Simulation summary

compound & space group & functional & result \\
\hline
Sn$_{3}$ZnPb$_{2}$Se$_{6}$ & C2/m, monoclinic & r2SCAN & cell volume (24 atoms) 656.3 Å³ \\
Cu$_{2}$Ag$_{2}$Co$_{3}$ & R3m, rhombohedral & r2SCAN & conventional cell volume (hexagonal axes, 21 atoms) 273.5 Å³; volume per atom 13.02 Å³ \\
MgHgO2 & Pmmn & SevenNet-l3i5 (machine-learned potential) & volume of the unit cell 102.0 Å³; number of formula units Z 2 \\
CsS & P-6m2 & LDA & cell volume (4 atoms) 137.2 Å³ \\